DFT results

Task: estimate the r2SCAN+rVV10 result for AgZn5 [P-62m].
Answer: formation enthalpy -0.04 eV/atom

Task: estimate the r2SCAN result for MgCdZnO3 [R3m].
Answer: formation enthalpy -1.85 eV/atom

Task: estimate the PET-OMAD-S (machine-learned potential) result for SrMgCu2Zn2 [P-3m1].
Answer: formation enthalpy -0.15 eV/atom

Q: What does r2SCAN give for Ti2NbV [F-43m]?
A: The formation enthalpy is 0.00 eV/atom.

Q: What does r2SCAN give for Y3Cu4Al2 [C2/m]?
A: The formation enthalpy is -0.37 eV/atom.

Q: What does r2SCAN+rVV10 give for rhombohedral BiFeO3?
A: The formation enthalpy is -1.54 eV/atom.

Q: What does r2SCAN give for Nd4Cu5O11 [C2/m]?
A: The formation enthalpy is -2.17 eV/atom.

Q: What does LDA give for V6PtSi [Pm-3]?
A: The formation enthalpy is -0.48 eV/atom.

Task: estimate the r2SCAN result for ordered InP0.25As0.25Sb0.5 [P3m1].
Answer: formation enthalpy -0.26 eV/atom

Task: estimate the r2SCAN result for Mg2Ni7 [C2/m].
Answer: formation enthalpy -0.06 eV/atom

Q: What does LDA give for Ti3Ru3IrRh2Al3 [Imm2] (remark: doubtful: it includes the strain energy of another functional's geometry)?
A: The formation enthalpy is -0.96 eV/atom.

Task: estimate the r2SCAN+rVV10 result for Tl4PoCl2 [I-42d].
Answer: formation enthalpy -0.77 eV/atom

Q: What does r2SCAN give for ZrNi2Pt [Cmcm]?
A: The formation enthalpy is -0.71 eV/atom.

Task: estimate the r2SCANh result for Lu5Si3 [P6_3/mcm].
Answer: formation enthalpy -0.77 eV/atom

Task: estimate the r2SCAN+SOC result for ZrCu2Ga [Fm-3m].
Answer: formation enthalpy -0.33 eV/atom

Q: What does SCAN give for LiGaSe2 [Ibam] (remark: doubtful: it includes the strain energy of another functional's geometry)?
A: The formation enthalpy is -0.92 eV/atom.

Task: estimate the r2SCAN result for Ge3TeSe2 [Pnma].
Answer: formation enthalpy -0.12 eV/atom

Task: estimate the rMS-RPBEl result for CuTa2O6 [Cmmm] (remark: doubtful: it includes the strain energy of another functional's geometry).
Answer: formation enthalpy -2.06 eV/atom

Q: What does PET-OMat-S (machine-learned potential) give for SrLi2Y3S6 [C2/m]?
A: The formation enthalpy is -1.94 eV/atom.

Q: What does MS1 give for CaY2Se4 [Imma] (remark: doubtful: it includes the strain energy of another functional's geometry)?
A: The formation enthalpy is -2.06 eV/atom.

Task: estimate the r2SCAN-L result for AgAuNiSn [P3m1].
Answer: formation enthalpy 0.18 eV/atom

Q: What does r2SCAN+rVV10 give for BiPaCl2F6 [Pmmn]?
A: The formation enthalpy is -3.05 eV/atom.

Q: What does r2SCAN give for Ag3ScCl6 [R-3]?
A: The formation enthalpy is -1.35 eV/atom.

Q: What does r2SCAN give for EuAgP [P6_3/mmc]?
A: The formation enthalpy is -0.90 eV/atom.

Task: estimate the r2SCAN result for MnFeNiAl [F-43m].
Answer: formation enthalpy -0.26 eV/atom

Task: estimate the HSE06 result for Cd2ZnSe2S [Imm2].
Answer: formation enthalpy -0.79 eV/atom

Q: What does r2SCAN+D3(BJ) give for ordered ZrCuGe0.5Si0.5As [P-4m2]?
A: The formation enthalpy is -0.71 eV/atom.

Q: What does mBEEF give for Lu2ZrInO [P4/mmm]?
A: The formation enthalpy is -1.34 eV/atom.

Q: What does PBEsol give for YScTl2Se4 [P2/m]?
A: The formation enthalpy is -1.30 eV/atom.

Q: What does PBEsol give for ordered MgSi0.25Ge0.75P0.5As1.5 [P1]?
A: The formation enthalpy is -0.26 eV/atom.

Q: What does r2SCAN give for Pd8Si [I4/mmm]?
A: The formation enthalpy is -0.19 eV/atom.

Q: What does r2SCAN give for V6Rh5Ir [C2/m]?
A: The formation enthalpy is -0.45 eV/atom.